[r2SCAN meta-GGA] trigonal AgAlSe2 (P3m1), +0.5% strain applied along the [1-100] axis: wavenumber of the lowest-lying optical phonon at the Brillouin zone centre (negative if imaginary) = 40.63 1/cm
[HSE06 + spin-orbit coupling] gamma-Bi2MoO6, holes in the valence band: maximum PF/τ at 300 K = 6.7 ×10¹⁰ W/(m K² s), maximum PF/τ at 600 K = 12 ×10¹⁰ W/(m K² s)
[r2SCAN+rVV10] Fd-3m Si (111) with a Fm-3m CdF2 (111) overlayer, fit 3: shortest film–substrate distance = 1.68 angstrom
[r2SCAN meta-GGA] cubic SrPd3Rh4O12 (Im-3): Pd 4d orbital occupancy per atom = 8.4, DOS-weighted average of E − EF over occupied Pd 4d states = -2.34 eV, Rh 4d orbital occupancy per atom = 7.1, DOS-weighted average of E − EF over occupied Rh 4d states = -3.16 eV, O 2p orbital occupancy per atom = 4.9, DOS-weighted average of E − EF over occupied O 2p states = -4.31 eV
[r2SCAN meta-GGA] monoclinic La2Cu7In3 (P2/m): energy width ΔE of the hyperbolic window = 0.00 eV, mean interband ε″ (800–2500 nm) = 40
[PET-OMat-S (machine-learned potential)] tetragonal MoCo4Ga3 (I4/mmm): modulus of rigidity (Hill average) = 73.64 GPa, Hill-averaged Young's modulus = 193.1 GPa, second-order elastic constant C11 = 289.4 GPa, second-order elastic constant C12 = 93.84 GPa, second-order elastic constant C13 = 133.5 GPa, second-order elastic constant C33 = 233.3 GPa
[r2SCAN+rVV10] monoclinic LiTlZnCl4 (P21/m): average Bader volume per Li atom = 3.8 Å³, average Bader volume per Tl atom = 30.8 Å³, average Bader volume per Zn atom = 12.0 Å³, average Bader volume per Cl atom = 30.7 Å³
[r2SCAN meta-GGA] rhombohedral CaBi2GaO6 (R3): modulus of the gallium nuclear quadrupole coupling e²Qq/h = 7.78 MHz, highest NQR transition frequency for Ga = 3.89 MHz
[r2SCAN meta-GGA] monoclinic K2Br3F6 (C2/c): ΔEf = -1.57 eV/atom
[PBEsol+U+D4] Ca3UO6 (R-3): calculated maximum bandgap in the neighbourhood of the Fermi energy = 3.413 eV, calculated HOMO-LUMO gap = 3.413 eV
[r2SCAN+rVV10] triclinic C15H10BrClO3S (P-1): average volume per atom = 11.2 Å^3/atom
[r2SCAN meta-GGA] beta-Ga2O3 (C2/m), vacancy–lithium complex (V_O–Li_Ga): binding energy (Li_Ga (q = 0) + V_O (q = +2) -> (Li_Ga-V_O) (q = +2), positive means attraction) = 1.24 eV, binding energy (Li_Ga (q = -1) + V_O (q = +2) -> (Li_Ga-V_O) (q = +1), positive means attraction) = 1.93 eV, binding energy (Li_Ga (q = -2) + V_O (q = +2) -> (Li_Ga-V_O) (q = 0), positive means attraction) = 2.53 eV, binding energy (Li_Ga (q = -2) + V_O (q = 0) -> (Li_Ga-V_O) (q = -2), positive means attraction) = 0.91 eV